{"formula": "RaGaSiH", "sg": "P3m1", "xc": "r²SCAN shifted to the HSE06 gap", "long-wavelength refractive index": 3.59, "high-frequency dielectric constant": 12.9, "refractive index at 589 nm": 4.17, "optical anisotropy Δn in the long-wavelength limit": 0.547, "optical birefringence at 589 nm": 0.692, "threshold energy for direct absorption of 1 per micrometer [eV]": 1.43}
{"formula": "PdRuF6", "sg": "R-3", "xc": "r²SCAN shifted to the HSE06 gap", "long-wavelength refractive index": 1.99, "high-frequency dielectric constant": 3.96, "refractive index at 589 nm": 2.19, "optical anisotropy Δn in the long-wavelength limit": 0.242, "optical birefringence at 589 nm": 0.456, "threshold energy for direct absorption of 1 per micrometer [eV]": 2.37}
{"formula": "Ba₇Ca₂Mn₃V₂O₂₀", "sg": "R3̄m", "xc": "r²SCAN+U shifted to the HSE06 gap", "long-wavelength refractive index": 2.04, "high-frequency dielectric constant": 4.14, "refractive index at 589 nm": 2.09, "optical anisotropy Δn in the long-wavelength limit": 0.086, "optical birefringence at 589 nm": 0.099, "reciprocal dispersive power": 25}
{"formula": "Sr2PdNpO6", "sg": "C2/m", "xc": "r²SCAN shifted to the HSE06 gap", "long-wavelength refractive index": 2.19, "high-frequency dielectric constant": 4.81, "refractive index at 589 nm": 2.30, "optical anisotropy Δn in the long-wavelength limit": 0.157, "optical birefringence at 589 nm": 0.221, "threshold energy for direct absorption of 1 per micrometer [eV]": 2.96}
{"formula": "CeAgCl₅", "sg": "C2/c", "xc": "r²SCAN+rVV10 shifted to the HSE06 gap", "long-wavelength refractive index": 2.05, "high-frequency dielectric constant": 4.20, "refractive index at 589 nm": 2.39, "optical anisotropy Δn in the long-wavelength limit": 0.192, "optical birefringence at 589 nm": 0.410, "threshold energy for direct absorption of 1 per micrometer [eV]": 2.23}
{"formula": "Gd2H4S", "sg": "R-3m", "xc": "r²SCAN shifted to the HSE06 gap", "long-wavelength refractive index": 2.62, "high-frequency dielectric constant": 6.85, "refractive index at 589 nm": 2.99, "optical anisotropy Δn in the long-wavelength limit": 0.163, "optical birefringence at 589 nm": 0.434, "threshold energy for direct absorption of 1 per micrometer [eV]": 2.22}
{"formula": "C₉H₇ClO₂", "sg": "P2₁/c", "xc": "r²SCAN+rVV10 shifted to the HSE06 gap", "long-wavelength refractive index": 1.71, "high-frequency dielectric constant": 2.91, "refractive index at 589 nm": 1.73, "optical anisotropy Δn in the long-wavelength limit": 0.064, "optical birefringence at 589 nm": 0.067, "reciprocal dispersive power": 53}
{"formula": "Cs₂NaVF₆", "sg": "C2/m", "xc": "r²SCAN+U shifted to the HSE06 gap", "long-wavelength refractive index": 1.51, "high-frequency dielectric constant": 2.27, "refractive index at 589 nm": 1.52, "optical anisotropy Δn in the long-wavelength limit": 0.004, "optical birefringence at 589 nm": 0.004, "reciprocal dispersive power": 81}